Computed values

Task: estimate the DFT-r2SCAN result for Pt₆Cu₅P in #12.
Answer: formation energy from the elements -0.22 eV atom⁻¹

Q: What does DFT-r2SCAN give for Ti₄VSi₃ in #140?
A: The formation energy from the elements is -0.78 eV atom⁻¹.

Q: What does MACE-MPA-0 (machine-learned potential) give for TiAlBr₅Cl in #1?
A: The formation energy from the elements is -1.26 eV atom⁻¹.

Task: estimate the DFT-r2SCAN result for YFeSi₂ in #11.
Answer: formation energy from the elements -0.63 eV atom⁻¹